Simulation summary

FeGeO₂ (space group P4/nmm); rev-vdW-DF2 (remark: not the ground state); magnetic moment per formula unit 3.33 μB
MgMn3TiO8 (space group P1); r²SCAN+U; magnetic moment per formula unit 0.00 μB
Al₂₂Mg₇O₄₀ (space group Cm); r2SCAN meta-GGA; total spin moment per formula unit 0.00 μB
SnBaN₂ (space group R-3m); r²SCAN+rVV10; net magnetisation per formula unit 0.00 μ_B
K2PdSe2 (space group Immm); r²SCAN+rVV10; total spin moment per formula unit 0.00 μB
PuNaF₅ (space group P-1); r²SCAN+U; total spin moment 4.00 μB per formula unit
LiAgReI6 (space group R3); optB88-vdW (remark: another spin order may be lower); total magnetic moment 3.00 μB per formula unit
V₅TiC₆ (space group C2/m); r2SCAN meta-GGA; net moment per formula unit 0.00 μB
GeSe (space group Cmcm); r²SCAN+rVV10; net moment per formula unit 0.00 μB
LiSr2RuO6 (space group I4/m); HSE06 hybrid DFT; magnetic moment 1.0 μB/formula unit
W₁₃Ti₃ (space group Amm2); r2SCAN meta-GGA; total magnetic moment 0.00 μB per formula unit
RaPaF7 (space group P21/m); r2SCAN meta-GGA; net moment per formula unit 0.00 μB
Al₃AgAs₂Te₂ (space group P-4m2); HSE06+D3; magnetic moment 0.00 μB/formula unit
Al₃AgSr (space group I4mm); r2SCAN meta-GGA; net magnetic moment 0.00 μB per formula unit
Be₂₀Fe₂Re (space group Fd-3m); r2SCAN meta-GGA; magnetic moment per formula unit 0.00 μB
NiGeSi (space group F-43m); r2SCAN meta-GGA; total spin moment per formula unit 0.00 μB
Ga₈NiHf₂ (space group P4/mmm); r2SCAN meta-GGA; total magnetic moment 0.00 μB per formula unit
YbHF (space group P4/nmm); r2SCAN meta-GGA; net moment per formula unit 0.00 μB
PtFe₂V₃ (space group P3m1); OFR2 (remark: doubtful; another spin order may be lower); total magnetic moment 2.44 μB per formula unit
Co₆Ra₇O₁₉ (space group C2/m); r2SCAN meta-GGA (remark: the magnetic order is undecided); net magnetisation per formula unit 0.00 μ_B
perovskite YGaO3 (space group Pnma); HSE06 hybrid DFT; net moment per formula unit 0.00 μB
Co₂Ca₂O₅ (space group P4/mmm); PBEsol+SOC (remark: not the ground state; doubtful); total magnetic moment 3.01 μB/formula unit
cesium hydroselenate (space group P2₁/c); r2SCAN meta-GGA; net magnetic moment 0.00 μB per formula unit
Ge3As2Te6 (space group R3m); rev-vdW-DF2; magnetic moment per formula unit 0.00 μB